Calculated properties

BiSb (C2/m)
functional: r²SCAN+rVV10
calculated VBM–CBM gap: 0.0 eV

Ca6TeSe5 (C2/m), electrons
functional: HSE06+SOC
largest ratio of power factor to scattering time at room temperature: 10 ×10¹⁰ W/(m K² s)
largest ratio of power factor to scattering time at 600 K: 28 ×10¹⁰ W/(m K² s)
largest ratio of power factor to scattering time at 900 K: 48 ×10¹⁰ W/(m K² s)

FrCuZrS₃ (Cmcm, #63)
functional: r2SCAN
mean atomic volume: 25 Å3/atom

forsterite (magnesium orthosilicate)
functional: HSEsol
calculated smallest valence-to-conduction band separation at the same k-point: 6.71 eV
expt.: band gap = 8.7 eV (forsterite, 300 K, normal-incidence specular reflectance)

In₂HfCl₂Br₄ (C2/m, #12), (110) facet, film thickness 11.7 Å
functional: HLE17
surface electron affinity (EA): 5.1 eV

RbFeCl₃ (C2/c, #15)
functional: r²SCAN+U shifted to the HSE06 gap
E_onset (direct absorption, α = 1/μm): 3.64 eV
calculated E_onset − Eg: 0.02 eV
E_onset (direct absorption, α = 10/μm): 5.30 eV
α_direct at λ = 589 nm: 0.00 per μm
ideal solar cell efficiency η (thickness L = 0.5 μm, direct absorption): 0.2 %

Eu2SiS4 (P21/m)
functional: r2SCAN
splitting between the top valence band and the next same-spin band: 0.00 eV
depth of the opposite-spin valence-band top below the VBM: 2.49 eV

manganese orthovanadate (I4̄, #82)
functional: r²SCAN+U shifted to the HSE06 gap
E_onset (direct absorption, α = 1/μm): 2.93 eV
calculated E_onset − Eg: 0.06 eV
E_onset (direct absorption, α = 10/μm): 3.23 eV
α_direct at λ = 589 nm: 0.00 per μm
ideal solar cell efficiency η (thickness L = 0.5 μm, direct absorption): 5.4 %

a-Y–O (40 at.% Y and 60 at.% O), N replacing O (N(O)), site-averaged, EF at the VBM, chemical potentials referenced to molecular N₂ and O₂
functional: HSE06
remark: this method failed its lab check; a learned potential made the glass
defect formation energy (q = +1): 3.23 eV
defect formation energy (q = 0): 5.59 eV
defect formation energy (q = -1): 7.72 eV

Eu₅Ru₂O₁₂ (C2/m, #12)
functional: r2SCAN
shortest Ru–O distance: 1.93 Å
shortest Eu–O distance: 2.34 Å

Li₃Sc₃TiS₈ (R3̄m, #166)
functional: r²SCAN shifted to the HSE06 gap
calculated E_onset − Eg: 0.07 eV
E_onset (direct absorption, α = 10/μm): 2.61 eV
α_direct at λ = 589 nm: 4.0 per μm
ideal solar cell efficiency η (thickness L = 0.5 μm, direct absorption): 23.3 %

WTiSi₂C₄ (P3m1, #156), P3m1 ordering, 40% unlike pairs
functional: r2SCAN
remark: doubtful: the average over energy may be far from the value at the Fermi level itself, and can even change the other way
density of electronic states g(E) within roughly 0.4 eV on either side of the Fermi level: 0.251 states/eV per atom

CrMn6Ge6 (P6/mmm)
functional: r2SCAN
heat of formation: -0.1 eV atom⁻¹

TiWPtAl₃ (Amm2, #38), -2% uniaxial deformation along [010]
functional: r2SCAN
min. optical phonon freq. at Γ (imag. as negative): 109.9 cm-1

ZrTi3N4 (R-3m)
functional: r2SCAN
shear modulus μ: 183 GPa
E: 451 GPa

Zr₆TiIn₅ (P2/m, #10)
functional: r2SCAN
single-crystal elastic constant C44: 43.2 GPa
single-crystal elastic constant C55: 32.6 GPa
single-crystal elastic constant C66: 60.1 GPa
single-crystal elastic constant C15: -21.5 GPa
single-crystal elastic constant C25: 8.4 GPa
single-crystal elastic constant C35: 10.9 GPa